DFT results

Q: What does DFT-r2SCAN give for Sr12Ga6Al (Im-3)?
A: The d_NN(Ga–Ga) is 2.50 Å, the minimum Sr–Ga interatomic distance is 3.23 Å and the minimum Sr–Al interatomic distance is 3.90 Å.

Q: What does DFT-r2SCAN give for TaW2Mo3 (P4/mmm, tetragonal)?
A: The minimum W–Mo interatomic distance is 2.73 Å and the minimum Ta–Mo interatomic distance is 2.78 Å.

Q: What does DFT-r2SCAN give for ErTmO2(CN2) (P3m1, trigonal)?
A: The minimum C–N interatomic distance is 1.23 Å, the minimum Tm–O interatomic distance is 2.18 Å and the minimum Er–O interatomic distance is 2.19 Å.

Q: What does r2SCAN+rVV10 give for C3H14F2N2O13S2U2 (P2_1, monoclinic)?
A: The minimum H–O interatomic distance is 0.97 Å, the minimum N–H interatomic distance is 1.02 Å, the minimum H–C interatomic distance is 1.09 Å, the minimum O–S interatomic distance is 1.46 Å, the minimum U–O interatomic distance is 1.76 Å and the minimum H–F interatomic distance is 2.12 Å.

Q: What does r2SCAN+U give for CaCu3Ga2Sb2O12 (Pn-3, cubic)?
A: The minimum Cu–O interatomic distance is 1.97 Å, the minimum Ga–O interatomic distance is 1.98 Å, the minimum Sb–O interatomic distance is 1.98 Å and the minimum Ca–O interatomic distance is 2.63 Å.

Task: estimate the DFT-r2SCAN result for Pd3Sn2Se2 (R-3m, rhombohedral).
Answer: minimum Pd–Se interatomic distance 2.46 Å, minimum Pd–Sn interatomic distance 2.91 Å and minimum Sn–Se interatomic distance 2.95 Å

Task: estimate the DFT-r2SCAN result for BaMgGa2 (Pnma).
Answer: d_NN(Ga–Ga) 2.53 Å, minimum Mg–Ga interatomic distance 2.84 Å and minimum Ba–Ga interatomic distance 3.50 Å

Q: What does DFT-r2SCAN give for Ti4CN (P2_1/c, monoclinic)?
A: The minimum Ti–N interatomic distance is 2.07 Å and the minimum Ti–C interatomic distance is 2.10 Å.

Task: estimate the DFT-r2SCAN result for YMn2Al2C (P4/mmm).
Answer: minimum Mn–C interatomic distance 2.01 Å, d_NN(Al–Al) 2.52 Å and minimum Y–C interatomic distance 2.83 Å

Task: estimate the DFT-r2SCAN result for TmHfF7 (P21).
Answer: minimum Hf–F interatomic distance 1.99 Å and minimum Tm–F interatomic distance 2.13 Å

Q: What does DFT-r2SCAN give for Ba2Rh5Si4 (Fmmm, orthorhombic)?
A: The minimum Rh–Si interatomic distance is 2.38 Å and the minimum Ba–Rh interatomic distance is 3.40 Å.

Task: estimate the DFT-r2SCAN result for Zr6RhPd (R-3, rhombohedral).
Answer: d_NN(Zr–Zr) 2.73 Å, minimum Zr–Rh interatomic distance 2.85 Å and minimum Zr–Pd interatomic distance 3.00 Å

Q: What does r2SCAN+rVV10 give for Ca2Bi (I4/mmm, tetragonal)?
A: The minimum Ca–Bi interatomic distance is 3.20 Å.

Q: What does DFT-r2SCAN give for La4CoInSb (Cmcm)?
A: The minimum La–Co interatomic distance is 2.51 Å, the minimum La–In interatomic distance is 3.27 Å and the minimum La–Sb interatomic distance is 3.29 Å.

Task: estimate the r2SCAN+U+rVV10 result for C4H16Cl2CuN4O8 (P-1, triclinic).
Answer: minimum N–H interatomic distance 1.02 Å, minimum H–C interatomic distance 1.09 Å, minimum O–Cl interatomic distance 1.44 Å and minimum N–Cu interatomic distance 2.01 Å

Q: What does DFT-r2SCAN give for Sr2PtSn6 (Amm2, orthorhombic)?
A: The minimum Pt–Sn interatomic distance is 2.63 Å, the d_NN(Sn–Sn) is 2.84 Å and the minimum Sr–Sn interatomic distance is 3.44 Å.

Q: What does DFT-r2SCAN give for TaCoB (Pnma, orthorhombic)?
A: The minimum Co–B interatomic distance is 2.11 Å and the minimum Ta–B interatomic distance is 2.42 Å.

Q: What does DFT-r2SCAN give for NbWSi (Pnma)?
A: The minimum W–Si interatomic distance is 2.48 Å and the minimum Nb–Si interatomic distance is 2.62 Å.

Task: estimate the DFT-r2SCAN result for Ba2HfF8 (Cm).
Answer: minimum Hf–F interatomic distance 2.01 Å and minimum Ba–F interatomic distance 2.61 Å

Q: What does DFT-r2SCAN give for Y3AgAu2In3 (P-62m)?
A: The minimum Ag–In interatomic distance is 2.82 Å, the minimum Au–In interatomic distance is 2.92 Å and the minimum Y–Au interatomic distance is 3.07 Å.

Q: What does r2SCAN+U give for TlTiF4 (C2/c, monoclinic)?
A: The minimum Ti–F interatomic distance is 1.90 Å and the minimum Tl–F interatomic distance is 2.62 Å.

Task: estimate the DFT-r2SCAN result for Sc2CuAl8 (P4/mmm).
Answer: minimum Cu–Al interatomic distance 2.48 Å, d_NN(Al–Al) 2.76 Å and minimum Sc–Al interatomic distance 2.88 Å

Q: What does DFT-r2SCAN give for Pd8CuSi2 (Immm, orthorhombic)?
A: The minimum Pd–Si interatomic distance is 2.51 Å and the minimum Pd–Cu interatomic distance is 2.57 Å.

Q: What does DFT-r2SCAN give for TiNi5Ge (P4/mmm, tetragonal)?
A: The minimum Ni–Ge interatomic distance is 2.34 Å, the d_NN(Ni–Ni) is 2.52 Å and the minimum Ti–Ni interatomic distance is 2.52 Å.

Q: What does r2SCAN+rVV10 give for C10H7CuN7O (P-1, triclinic)?
A: The minimum O–H interatomic distance is 1.01 Å, the minimum C–H interatomic distance is 1.08 Å, the minimum C–N interatomic distance is 1.17 Å and the minimum Cu–N interatomic distance is 1.94 Å.

Task: estimate the r2SCAN+rVV10 result for LiSCN (Pnma, orthorhombic).
Answer: minimum C–N interatomic distance 1.18 Å, minimum C–S interatomic distance 1.62 Å and minimum Li–N interatomic distance 2.05 Å

Q: What does DFT-r2SCAN give for Au6AlGe2 (C2/m, monoclinic)?
A: The minimum Au–Ge interatomic distance is 2.64 Å and the minimum Au–Al interatomic distance is 2.70 Å.

Q: What does DFT-r2SCAN give for FeNi8B2 (C2/m, monoclinic)?
A: The minimum Ni–B interatomic distance is 2.02 Å and the minimum Fe–Ni interatomic distance is 2.33 Å.

Task: estimate the r2SCAN+rVV10 result for SiH (P-3m1).
Answer: minimum Si–H interatomic distance 1.49 Å

Q: What does DFT-r2SCAN give for La4NiAu (P2_1/m, monoclinic)?
A: The minimum La–Ni interatomic distance is 2.84 Å and the minimum La–Au interatomic distance is 3.04 Å.

Q: What does r2SCAN+U give for Cs2Cu3SnF12 (R-3m, rhombohedral)?
A: The minimum Cu–F interatomic distance is 1.90 Å, the minimum Sn–F interatomic distance is 1.98 Å and the minimum Cs–F interatomic distance is 3.10 Å.

Q: What does DFT-r2SCAN give for V5Ru2 (C2/m)?
A: The d_NN(V–V) is 2.56 Å and the minimum V–Ru interatomic distance is 2.57 Å.